Computed values

| Crystal | Space group | Theory | Result |
|---|---|---|---|
| Y2Ni4AlGe3 | P-4m2 | r²SCAN | Bader volume averaged over Y sites 14.9 Å3; Bader volume averaged over Ni sites 16.2 Å3; Bader volume averaged over Al sites 8.2 Å3; Bader volume averaged over Ge sites 18.2 Å3 |
| Ag₈Au₃ | No. 12 | r²SCAN | Bader volume averaged over Ag sites 16.4 Å3; Bader volume averaged over Au sites 19.8 Å3 |
| Eu5V3O7S6 | Pmmn | r²SCAN | Bader volume averaged over Eu sites 15.8 Å3; Bader volume averaged over V sites 8.3 Å3; Bader volume averaged over O sites 12.2 Å3; Bader volume averaged over S sites 23.6 Å3 |
| Sc₂NiCu₆ | No. 12 | r²SCAN | Bader volume averaged over Sc sites 10.2 Å3; Bader volume averaged over Ni sites 14.9 Å3; Bader volume averaged over Cu sites 14.2 Å3 |
| CsTl2PuCl6 | P21/c | r²SCAN+U | Bader volume averaged over Cs sites 39.9 Å3; Bader volume averaged over Tl sites 33.9 Å3; Bader volume averaged over Pu sites 20.5 Å3; Bader volume averaged over Cl sites 35.4 Å3 |
| Pd8AlGe2 | C2/m | r²SCAN | Bader volume averaged over Pd sites 16.7 Å3; Bader volume averaged over Al sites 6.3 Å3; Bader volume averaged over Ge sites 12.4 Å3 |
| La₃Rh₂ | No. 148 | r²SCAN | Bader volume averaged over La sites 25.5 Å3; Bader volume averaged over Rh sites 27.9 Å3 |
| Sr₂Cu₃GaSn₄ | No. 115 | r²SCAN | Bader volume averaged over Sr sites 19.7 Å3; Bader volume averaged over Cu sites 18.7 Å3; Bader volume averaged over Ga sites 20.8 Å3; Bader volume averaged over Sn sites 27.8 Å3 |
| K₂LiVO₄ | No. 12 | r²SCAN | Bader volume averaged over K sites 19.3 Å3; Bader volume averaged over Li sites 3.1 Å3; Bader volume averaged over V sites 7.5 Å3; Bader volume averaged over O sites 17.8 Å3 |
| BeIn₂I₄ | No. 4 | r²SCAN+rVV10 | Bader volume averaged over Be sites 2.6 Å3; Bader volume averaged over In sites 31.7 Å3; Bader volume averaged over I sites 46.7 Å3 |
| RaEuAgS₃ | No. 12 | r²SCAN+rVV10 | Bader volume averaged over Ag sites 21.1 Å3; Bader volume averaged over Ra sites 29.7 Å3; Bader volume averaged over Eu sites 18.1 Å3; Bader volume averaged over S sites 28.9 Å3 |
| Cu₄ZnAl₃ | No. 51 | r²SCAN | Bader volume averaged over Cu sites 15.8 Å3; Bader volume averaged over Zn sites 13.2 Å3; Bader volume averaged over Al sites 8.7 Å3 |
| Cs₃AgF₅ | No. 127 | r²SCAN | Bader volume averaged over Cs sites 34.7 Å3; Bader volume averaged over Ag sites 20.6 Å3; Bader volume averaged over F sites 17.1 Å3 |
| CaMoF5 | C2/c | r²SCAN+U | Bader volume averaged over Ca sites 11.8 Å3; Bader volume averaged over Mo sites 13.4 Å3; Bader volume averaged over F sites 16.7 Å3 |
| LiZnInF₆ | No. 102 | r²SCAN | Bader volume averaged over Li sites 3.0 Å3; Bader volume averaged over Zn sites 8.6 Å3; Bader volume averaged over In sites 11.2 Å3; Bader volume averaged over F sites 14.1 Å3 |
| KZr₂(AsO₄)₃ | No. 167 | r²SCAN | Bader volume averaged over K sites 21.7 Å3; Bader volume averaged over Zr sites 10.1 Å3; Bader volume averaged over As sites 7.8 Å3; Bader volume averaged over O sites 17.9 Å3 |
| Rh₄AsP | No. 166 | r²SCAN | Bader volume averaged over Rh sites 15.7 Å3; Bader volume averaged over As sites 13.1 Å3; Bader volume averaged over P sites 11.9 Å3 |
| PdSi₆₄ | No. 166 | r²SCAN | Bader volume averaged over Pd sites 18.7 Å3; Bader volume averaged over Si sites 20.1 Å3 |
| LaYNiPd | No. 38 | r²SCAN | Bader volume averaged over La sites 23.0 Å3; Bader volume averaged over Y sites 17.2 Å3; Bader volume averaged over Ni sites 23.7 Å3; Bader volume averaged over Pd sites 26.8 Å3 |
| Au4ZnGa2 | R-3m | r²SCAN | Bader volume averaged over Au sites 21.5 Å3; Bader volume averaged over Zn sites 11.0 Å3; Bader volume averaged over Ga sites 12.5 Å3 |
| orthorhombic lead fluoride | - | r²SCAN | Bader volume averaged over Pb sites 20.1 Å3; Bader volume averaged over F sites 13.9 Å3 |
| Ni₇Zn₆Ge₂ | No. 227 | r²SCAN | Bader volume averaged over Ni sites 12.0 Å3; Bader volume averaged over Zn sites 11.3 Å3; Bader volume averaged over Ge sites 15.9 Å3 |
| Ba₃AgTa₂O₉ | No. 12 | r²SCAN | Bader volume averaged over Ag sites 13.9 Å3; Bader volume averaged over Ba sites 22.3 Å3; Bader volume averaged over Ta sites 9.0 Å3; Bader volume averaged over O sites 13.2 Å3 |
| V(C4O4)F·2H2O | P21/c | r²SCAN+U+rVV10 | Bader volume averaged over V sites 7.8 Å3; Bader volume averaged over H sites 1.7 Å3; Bader volume averaged over C sites 7.7 Å3; Bader volume averaged over O sites 16.6 Å3; Bader volume averaged over F sites 14.1 Å3 |
| VPdAu₆ | No. 123 | r²SCAN | Bader volume averaged over V sites 10.7 Å3; Bader volume averaged over Pd sites 15.8 Å3; Bader volume averaged over Au sites 18.2 Å3 |
| K3Fe2Cl8 | P-1 | r²SCAN+U+rVV10 | Bader volume averaged over K sites 22.1 Å3; Bader volume averaged over Fe sites 12.0 Å3; Bader volume averaged over Cl sites 34.2 Å3 |
| Y₂PdPt₄Si₃ | No. 115 | r²SCAN | Bader volume averaged over Y sites 14.8 Å3; Bader volume averaged over Pd sites 17.3 Å3; Bader volume averaged over Pt sites 23.3 Å3; Bader volume averaged over Si sites 12.0 Å3 |
| FeSnSbO6 | P-31c | r²SCAN+U | Bader volume averaged over Fe sites 8.1 Å3; Bader volume averaged over Sn sites 9.8 Å3; Bader volume averaged over Sb sites 8.9 Å3; Bader volume averaged over O sites 12.6 Å3 |
| La₂MoO₆ | No. 121 | r²SCAN | Bader volume averaged over La sites 19.9 Å3; Bader volume averaged over Mo sites 11.0 Å3; Bader volume averaged over O sites 16.4 Å3 |
| Na₂DyMoO₄(PO₄) | No. 73 | r²SCAN | Bader volume averaged over Na sites 9.8 Å3; Bader volume averaged over Dy sites 12.6 Å3; Bader volume averaged over Mo sites 11.2 Å3; Bader volume averaged over P sites 2.7 Å3; Bader volume averaged over O sites 17.3 Å3 |
| NiPt₂Au | No. 123 | r²SCAN | Bader volume averaged over Ni sites 9.5 Å3; Bader volume averaged over Pt sites 16.6 Å3; Bader volume averaged over Au sites 16.4 Å3 |
| CaHfO3 | Imma | r²SCAN | Bader volume averaged over Ca sites 12.2 Å3; Bader volume averaged over Hf sites 9.8 Å3; Bader volume averaged over O sites 14.1 Å3 |